Calculated properties

- monoclinic Ca3IrO6 (space group P2_1/c), gap: HSE06, wavelength: 318, period: 87, width: 26, height: 131: Meep, on r²SCAN with the gap of HSE06 wire-grid polarizer extinction ratio at 318 nm 17.5 dB, wire grid polarizer transmission (318 nm) 66 %